First-principles data

Ga1 Mg1 Pt2 [No. 123] by r²SCAN → electron-phonon resistivity at 300 K 5 micro-ohm cm
Al1 In4 N5 [No. 160], uniaxial [1-100] strain of -1.5% by PBEsol → lowest Γ-point phonon frequency excluding acoustic modes (imaginary reported as negative) 52.30 cm⁻¹
Ag1 Pd3 Pt2 [No. 123] by r²SCAN → shear modulus of elasticity 56.6 GPa, modulus of elasticity 154 GPa, Poisson's ratio ν 0.36, density 14.7 g/cm^3, bulk modulus of elasticity 189 GPa, A^U 1.1
Ga1 Ge2 Na5 [No. 11], n-type conduction by r2SCAN with spin–orbit coupling (remark: The undoped crystal's own electrons and holes change the coefficient by 10 μV/K or more up to 10¹⁸ per cm³ at 600 K and up to 10¹⁹ at 900 K, and the second set's often at heavier doping and lower temperature too. Those values hang on the gap, and on giving electrons and holes the same relaxation time. r2SCAN usually makes a gap too narrow. HSE06 gives these bands a gap of 0.38 eV) → Seebeck coefficient α for a doping density of 1e+18/cm³ at 900 K -214 μV K⁻¹, Seebeck coefficient α for a doping density of 1e+19/cm³ at 900 K -274 μV K⁻¹, Seebeck coefficient α for a doping density of 1e+20/cm³ at 900 K -219 μV K⁻¹, Seebeck coefficient α for a doping density of 1e+21/cm³ at 900 K -104 μV K⁻¹
Al2CuInO5 [P3m1] by rev-vdW-DF2 → volume per atom 11 Å^3/atom
Ag2Ti4O9 [C2/m], Cl on O's site, site 4i at 0.48 0 0.14, in equilibrium with the phases into which the crystal would decompose by r2SCAN with HSE06 band edges → defect formation energy E^f for a mid-gap Fermi level 1.84 eV
Mo1 Nb2 Rh9 [No. 123] by r²SCAN → bare intraband plasma frequency ħω_p 5.31 eV, lowest unscreened intraband plasma energy over electric-field directions 4.98 eV, lowest bulk plasmon energy 9.69 eV, solar energy absorption of an opaque layer 32 %, T_vis of a 10 nm film 7 %, spectral width of the hyperbolic regime 0.00 eV
InAl4BAs6 [P3m1] by r²SCAN → volume per atom 22 Å^3/atom
Ca2Cu5Ga5 [Pmmm] by r²SCAN → real permittivity ε′ at 633 nm -6.1, ε″(633 nm) 17
Mg3TeO6 [R-3], C on O's site, site 18f at 0.03 0.2 0.4, in the growth that favours it most by r2SCAN with HSE06 band edges (remark: further charges may be stable) → formation energy at the VBM for charge state -2 16.98 eV
In1 Mg6 Pd1 [No. 123] by r²SCAN → volume-normalised absorption cross-section of a small spherical particle in water over 400–700 nm 11 μm²/μm³, volume-normalised absorption cross-section of a small spherical particle in water over 700–1350 nm 2.4 μm²/μm³
Cs2TiF6 [P-3m1] by PBEsol → lowest Γ-point phonon frequency excluding acoustic modes (imaginary reported as negative) 50.96 cm⁻¹, ε_∞ (isotropic average) 2.480, mean long-wavelength refractive index 1.575, n_e − n_o -0.034